Within r2SCAN + SOC, Gd2GeCl2 (P-3m1) is found to have a μ_orb of Gd (spins ∥ a) of 0.010 μB.

CsAcHgSe3 (Cmcm) was studied in r2SCAN+rVV10, where its ΔE_hull equals 0.0 meV per atom, its cohesive energy equals 3.76 eV/atom, its calculated density equals 6.37 g cm⁻³ and its energy of formation including the spin-orbit interaction equals -1.520 eV/atom.

CsSrTiF6 (Imma) was studied in r2SCAN+U, where its occupation n_5p per Cs atom equals 6.0, its occupied Cs 5p band centre relative to the VBM equals -8.09 eV, its occupation n_3d per Ti atom equals 2.0, its occupied Ti 3d band centre relative to the VBM equals -3.54 eV, its occupation n_2p per F atom equals 5.7 and its occupied F 2p band centre relative to the VBM equals -5.24 eV.

Rb2Na4Co2O5 (P42/mnm) was studied in DFT (r2SCAN), where its mean atomic spin moment of cobalt including its induced spin density equals 2.87 μB.

C15H24Cl2FeN24O8 (R3) was studied in r2SCAN+rVV10, where its ΔE_hull equals 527 meV per atom, its cohesive energy equals 4.27 eV/atom and its calculated density equals 1.87 g cm⁻³.

CsYPuBr6 (P-31c) was studied in r2SCAN+rVV10, where its conduction-band density-of-states effective mass equals 7.5 m0, its CB effective density of states at room temperature equals 5.2e+20 cm^-3, its separation between the lowest conduction band and the next one of the same spin equals 0.00 eV, its separation between E_c↑ and E_c↓ equals 0.14 eV, its hole DOS mass m_dh equals 20 m0 and its VB effective density of states at room temperature equals 2.3e+21 cm^-3.

TiRh4Zn3 (I4/mmm) was studied in DFT (r2SCAN), where its L* value equals 78, its a* equals 1, its CIELAB b* (+ yellow, − blue) equals -2 and its CIELAB chroma equals 3.

Within DFT (r2SCAN), Rb2TlCd2F7 (I4/mmm) is found to have a mean Rb Bader volume of 26.4 Å3, a mean Tl Bader volume of 28.3 Å3, a mean Cd Bader volume of 13.5 Å3 and a mean F Bader volume of 15.7 Å3.